Crystal	Symmetry	Method	Result
ZrCa3Si2O9	P21/c, monoclinic	PBE0	cell volume 784.8 Å³; number of atoms in the cell 60
T′-CuLa2O4	I4/mmm, tetragonal	DFT (r2SCAN)	cell volume 201.1 Å³; number of formula units Z 2
indium aluminum selenide InAlSe2	P4/mmm, tetragonal	optPBE-vdW	cell volume 96.11 Å³; number of formula units Z 1
KCuGaF6	P4/nmm	r2SCAN+rVV10	cell volume 241.0 Å³; number of atoms in the cell 18; volume per atom 13.39 Å³
BaSrLi	I4mm	hybrid DFT (HSE06)	cell volume 295.2 Å³; number of atoms in the cell 6
PtNiSi4	R-3m	DFT (PBE)	cell volume (hexagonal axes, 18 atoms) 273.9 Å³; volume per atom 15.22 Å³
Ge4SSeTe2	Pmm2, orthorhombic	DFT (PBE)	cell volume (8 atoms) 199.9 Å³; volume per atom 24.99 Å³
barium magnesium gold silicide BaMg2AuSi	I4mm, tetragonal	DFT (PBEsol)	cell volume 238.3 Å³; number of atoms in the cell 10